Computed values

With DFT-r2SCAN, we obtain for Zr5Sn3Se in P6_3/mcm, No. 193 an isochoric heat capacity (50 K) of 68.4 J/(mol K), an isochoric heat capacity (100 K) of 153.0 J/(mol K), an isochoric heat capacity (200 K) of 201.6 J/(mol K), an isochoric heat capacity (298 K) of 214.2 J/(mol K), an isochoric heat capacity (600 K) of 221.4 J/(mol K) and an isochoric heat capacity (1000 K) of 223.2 J/(mol K). Calculations on LaZn5 in P6/mmm, No. 191 with DFT-r2SCAN yield an isochoric heat capacity (50 K) of 61.2 J/(mol K), an isochoric heat capacity (100 K) of 113.4 J/(mol K), an isochoric heat capacity (200 K) of 138.6 J/(mol K), an isochoric heat capacity (298 K) of 144.6 J/(mol K), an isochoric heat capacity (600 K) of 148.2 J/(mol K) and an isochoric heat capacity (1000 K) of 149.4 J/(mol K). Calculations on AgHgSI in P2_12_12_1, No. 19 with r2SCAN+rVV10 yield an isochoric heat capacity (50 K) of 58.0 J/(mol K), an isochoric heat capacity (100 K) of 76.4 J/(mol K), an isochoric heat capacity (200 K) of 90.8 J/(mol K), an isochoric heat capacity (298 K) of 95.2 J/(mol K), an isochoric heat capacity (600 K) of 98.4 J/(mol K) and an isochoric heat capacity (1000 K) of 99.2 J/(mol K). Calculations on Tb3ONSe2 in C2/m, No. 12 with DFT-r2SCAN yield an isochoric heat capacity (50 K) of 49.0 J/(mol K), an isochoric heat capacity (100 K) of 97.3 J/(mol K), an isochoric heat capacity (200 K) of 137.9 J/(mol K), an isochoric heat capacity (298 K) of 154.0 J/(mol K), an isochoric heat capacity (600 K) of 168.7 J/(mol K) and an isochoric heat capacity (1000 K) of 172.2 J/(mol K). With DFT-r2SCAN, we obtain for Na6CoS4 in P6_3mc, No. 186 an isochoric heat capacity (50 K) of 68 J/(mol K), an isochoric heat capacity (100 K) of 167 J/(mol K), an isochoric heat capacity (200 K) of 238 J/(mol K), an isochoric heat capacity (298 K) of 256 J/(mol K), an isochoric heat capacity (600 K) of 270 J/(mol K) and an isochoric heat capacity (1000 K) of 273 J/(mol K). Calculations on MgHg2Te3 in Cmc2_1, No. 36 with r2SCAN+rVV10 yield an isochoric heat capacity (50 K) of 80.4 J/(mol K), an isochoric heat capacity (100 K) of 118.2 J/(mol K), an isochoric heat capacity (200 K) of 139.2 J/(mol K), an isochoric heat capacity (298 K) of 144.6 J/(mol K), an isochoric heat capacity (600 K) of 148.2 J/(mol K) and an isochoric heat capacity (1000 K) of 149.4 J/(mol K). Calculations on Ca2NAt in R-3m with DFT-r2SCAN yield an isochoric heat capacity (50 K) of 29.6 J/(mol K), an isochoric heat capacity (100 K) of 58.4 J/(mol K), an isochoric heat capacity (200 K) of 83.6 J/(mol K), an isochoric heat capacity (298 K) of 91.6 J/(mol K), an isochoric heat capacity (600 K) of 97.6 J/(mol K) and an isochoric heat capacity (1000 K) of 98.8 J/(mol K). Calculations on MgBeS2 in I-42d, No. 122 with DFT-r2SCAN yield an isochoric heat capacity (50 K) of 10.0 J/(mol K), an isochoric heat capacity (100 K) of 32.4 J/(mol K), an isochoric heat capacity (200 K) of 65.6 J/(mol K), an isochoric heat capacity (298 K) of 80.8 J/(mol K), an isochoric heat capacity (600 K) of 94.4 J/(mol K) and an isochoric heat capacity (1000 K) of 97.6 J/(mol K). Calculations on Pt2In14Ga3O8F15 in R-3, No. 148 with DFT-r2SCAN yield an isochoric heat capacity (50 K) of 252 J/(mol K), an isochoric heat capacity (100 K) of 512 J/(mol K), an isochoric heat capacity (200 K) of 794 J/(mol K), an isochoric heat capacity (298 K) of 911 J/(mol K), an isochoric heat capacity (600 K) of 1008 J/(mol K) and an isochoric heat capacity (1000 K) of 1033 J/(mol K). Calculations on InMo3Se3 in P6_3/m, No. 176 with DFT-r2SCAN yield an isochoric heat capacity (50 K) of 58.8 J/(mol K), an isochoric heat capacity (100 K) of 112.7 J/(mol K), an isochoric heat capacity (200 K) of 153.3 J/(mol K), an isochoric heat capacity (298 K) of 164.5 J/(mol K), an isochoric heat capacity (600 K) of 172.2 J/(mol K) and an isochoric heat capacity (1000 K) of 173.6 J/(mol K). Calculations on Ba2FeUO6 in Fm-3m with r2SCAN+U yield an isochoric heat capacity (50 K) of 50 J/(mol K), an isochoric heat capacity (100 K) of 113 J/(mol K), an isochoric heat capacity (200 K) of 183 J/(mol K), an isochoric heat capacity (298 K) of 212 J/(mol K), an isochoric heat capacity (600 K) of 238 J/(mol K) and an isochoric heat capacity (1000 K) of 245 J/(mol K). Calculations on YCo(CN)6 (yttrium hexacyanocobaltate) in P6_3/mmc, No. 194 with DFT-r2SCAN yield an isochoric heat capacity (50 K) of 50 J/(mol K), an isochoric heat capacity (100 K) of 111 J/(mol K), an isochoric heat capacity (200 K) of 193 J/(mol K), an isochoric heat capacity (298 K) of 238 J/(mol K), an isochoric heat capacity (600 K) of 288 J/(mol K) and an isochoric heat capacity (1000 K) of 315 J/(mol K). Calculations on LaPd3S4 in Pm-3n, No. 223 with DFT-r2SCAN yield an isochoric heat capacity (50 K) of 54.4 J/(mol K), an isochoric heat capacity (100 K) of 111.2 J/(mol K), an isochoric heat capacity (200 K) of 165.6 J/(mol K), an isochoric heat capacity (298 K) of 182.4 J/(mol K), an isochoric heat capacity (600 K) of 195.2 J/(mol K) and an isochoric heat capacity (1000 K) of 197.6 J/(mol K). Calculations on vacancy-ordered double perovskite Rb2PdBr6 in Fm-3m with r2SCAN+rVV10 yield an isochoric heat capacity (50 K) of 125.1 J/(mol K), an isochoric heat capacity (100 K) of 181.8 J/(mol K), an isochoric heat capacity (200 K) of 210.6 J/(mol K), an isochoric heat capacity (298 K) of 217.8 J/(mol K), an isochoric heat capacity (600 K) of 223.2 J/(mol K) and an isochoric heat capacity (1000 K) of 224.1 J/(mol K). Calculations on Ba3Mn2ZrO9 in P6_3/mmc, No. 194 with r2SCAN+U yield an isochoric heat capacity (50 K) of 51 J/(mol K), an isochoric heat capacity (100 K) of 130 J/(mol K), an isochoric heat capacity (200 K) of 242 J/(mol K), an isochoric heat capacity (298 K) of 297 J/(mol K), an isochoric heat capacity (600 K) of 351 J/(mol K) and an isochoric heat capacity (1000 K) of 366 J/(mol K). Calculations on PtScTaO6 in P4_2nm, No. 102 with DFT-r2SCAN yield an isochoric heat capacity (50 K) of 20.7 J/(mol K), an isochoric heat capacity (100 K) of 62.1 J/(mol K), an isochoric heat capacity (200 K) of 127.8 J/(mol K), an isochoric heat capacity (298 K) of 165.6 J/(mol K), an isochoric heat capacity (600 K) of 206.1 J/(mol K) and an isochoric heat capacity (1000 K) of 217.8 J/(mol K). Calculations on ScCoAl5 in P4/mmm, No. 123 with DFT-r2SCAN yield an isochoric heat capacity (50 K) of 14.7 J/(mol K), an isochoric heat capacity (100 K) of 66.5 J/(mol K), an isochoric heat capacity (200 K) of 130.2 J/(mol K), an isochoric heat capacity (298 K) of 151.9 J/(mol K), an isochoric heat capacity (600 K) of 168.7 J/(mol K) and an isochoric heat capacity (1000 K) of 172.2 J/(mol K). Calculations on Ca3B2N4 in Pnnm, No. 58 with DFT-r2SCAN yield an isochoric heat capacity (50 K) of 23.4 J/(mol K), an isochoric heat capacity (100 K) of 74.7 J/(mol K), an isochoric heat capacity (200 K) of 134.1 J/(mol K), an isochoric heat capacity (298 K) of 161.1 J/(mol K), an isochoric heat capacity (600 K) of 195.3 J/(mol K) and an isochoric heat capacity (1000 K) of 211.5 J/(mol K). With r2SCAN+rVV10, we obtain for RhSeF in P3m1 an isochoric heat capacity (50 K) of 13.5 J/(mol K), an isochoric heat capacity (100 K) of 36.6 J/(mol K), an isochoric heat capacity (200 K) of 60.3 J/(mol K), an isochoric heat capacity (298 K) of 67.8 J/(mol K), an isochoric heat capacity (600 K) of 72.9 J/(mol K) and an isochoric heat capacity (1000 K) of 74.1 J/(mol K). With r2SCAN+rVV10, we obtain for Ca2LaInSe4 in P2/m, No. 10 an isochoric heat capacity (50 K) of 88.0 J/(mol K), an isochoric heat capacity (100 K) of 154.4 J/(mol K), an isochoric heat capacity (200 K) of 186.4 J/(mol K), an isochoric heat capacity (298 K) of 193.6 J/(mol K), an isochoric heat capacity (600 K) of 197.6 J/(mol K) and an isochoric heat capacity (1000 K) of 199.2 J/(mol K). Calculations on Ba6Fe8S15 in I4/m, No. 87 with DFT-r2SCAN yield an isochoric heat capacity (50 K) of 226 J/(mol K), an isochoric heat capacity (100 K) of 438 J/(mol K), an isochoric heat capacity (200 K) of 612 J/(mol K), an isochoric heat capacity (298 K) of 667 J/(mol K), an isochoric heat capacity (600 K) of 708 J/(mol K) and an isochoric heat capacity (1000 K) of 719 J/(mol K). Calculations on K3AsSe3 in P2_13, No. 198 with r2SCAN+rVV10 yield an isochoric heat capacity (50 K) of 83.3 J/(mol K), an isochoric heat capacity (100 K) of 134.4 J/(mol K), an isochoric heat capacity (200 K) of 162.4 J/(mol K), an isochoric heat capacity (298 K) of 168.7 J/(mol K), an isochoric heat capacity (600 K) of 172.9 J/(mol K) and an isochoric heat capacity (1000 K) of 174.3 J/(mol K). Calculations on YCuIn in P-62m with DFT-r2SCAN yield an isochoric heat capacity (50 K) of 30.0 J/(mol K), an isochoric heat capacity (100 K) of 57.0 J/(mol K), an isochoric heat capacity (200 K) of 69.6 J/(mol K), an isochoric heat capacity (298 K) of 72.3 J/(mol K), an isochoric heat capacity (600 K) of 74.1 J/(mol K) and an isochoric heat capacity (1000 K) of 74.7 J/(mol K). With DFT-r2SCAN, we obtain for LiBiF6 (lithium hexafluorobismuthate) in R-3, No. 148 an isochoric heat capacity (50 K) of 40.0 J/(mol K), an isochoric heat capacity (100 K) of 88.0 J/(mol K), an isochoric heat capacity (200 K) of 142.4 J/(mol K), an isochoric heat capacity (298 K) of 167.2 J/(mol K), an isochoric heat capacity (600 K) of 189.6 J/(mol K) and an isochoric heat capacity (1000 K) of 196.0 J/(mol K). Calculations on MoAl5 in P6_322, No. 182 with DFT-r2SCAN yield an isochoric heat capacity (50 K) of 12.0 J/(mol K), an isochoric heat capacity (100 K) of 56.4 J/(mol K), an isochoric heat capacity (200 K) of 111.0 J/(mol K), an isochoric heat capacity (298 K) of 130.2 J/(mol K), an isochoric heat capacity (600 K) of 144.6 J/(mol K) and an isochoric heat capacity (1000 K) of 147.6 J/(mol K). With DFT-r2SCAN, we obtain for CaPdAsO6 in P312, No. 149 an isochoric heat capacity (50 K) of 19.8 J/(mol K), an isochoric heat capacity (100 K) of 61.2 J/(mol K), an isochoric heat capacity (200 K) of 126.9 J/(mol K), an isochoric heat capacity (298 K) of 165.6 J/(mol K), an isochoric heat capacity (600 K) of 206.1 J/(mol K) and an isochoric heat capacity (1000 K) of 217.8 J/(mol K). With DFT-r2SCAN, we obtain for SrAg2TiS4 in I222, No. 23 an isochoric heat capacity (50 K) of 80.8 J/(mol K), an isochoric heat capacity (100 K) of 129.6 J/(mol K), an isochoric heat capacity (200 K) of 170.4 J/(mol K), an isochoric heat capacity (298 K) of 184.0 J/(mol K), an isochoric heat capacity (600 K) of 195.2 J/(mol K) and an isochoric heat capacity (1000 K) of 198.4 J/(mol K). Calculations on Rb2PdF6 in Fm-3m, No. 225 with DFT-r2SCAN yield an isochoric heat capacity (50 K) of 71.1 J/(mol K), an isochoric heat capacity (100 K) of 118.8 J/(mol K), an isochoric heat capacity (200 K) of 169.2 J/(mol K), an isochoric heat capacity (298 K) of 192.6 J/(mol K), an isochoric heat capacity (600 K) of 215.1 J/(mol K) and an isochoric heat capacity (1000 K) of 220.5 J/(mol K). With DFT-r2SCAN, we obtain for ErCu3O2(SeO3)2Cl in Pmmn, No. 59 an isochoric heat capacity (50 K) of 72 J/(mol K), an isochoric heat capacity (100 K) of 148 J/(mol K), an isochoric heat capacity (200 K) of 242 J/(mol K), an isochoric heat capacity (298 K) of 292 J/(mol K), an isochoric heat capacity (600 K) of 348 J/(mol K) and an isochoric heat capacity (1000 K) of 364 J/(mol K). Calculations on MgScGaO4 in Imma, No. 74 with DFT-r2SCAN yield an isochoric heat capacity (50 K) of 8.4 J/(mol K), an isochoric heat capacity (100 K) of 37.8 J/(mol K), an isochoric heat capacity (200 K) of 96.6 J/(mol K), an isochoric heat capacity (298 K) of 129.5 J/(mol K), an isochoric heat capacity (600 K) of 161.0 J/(mol K) and an isochoric heat capacity (1000 K) of 169.4 J/(mol K). With DFT-r2SCAN, we obtain for ScRuP in P-62m, No. 189 an isochoric heat capacity (50 K) of 11.4 J/(mol K), an isochoric heat capacity (100 K) of 33.6 J/(mol K), an isochoric heat capacity (200 K) of 58.2 J/(mol K), an isochoric heat capacity (298 K) of 66.3 J/(mol K), an isochoric heat capacity (600 K) of 72.6 J/(mol K) and an isochoric heat capacity (1000 K) of 74.1 J/(mol K). Calculations on YFe6Ga6 in Immm, No. 71 with DFT-r2SCAN yield an isochoric heat capacity (50 K) of 68 J/(mol K), an isochoric heat capacity (100 K) of 187 J/(mol K), an isochoric heat capacity (200 K) of 277 J/(mol K), an isochoric heat capacity (298 K) of 302 J/(mol K), an isochoric heat capacity (600 K) of 318 J/(mol K) and an isochoric heat capacity (1000 K) of 322 J/(mol K).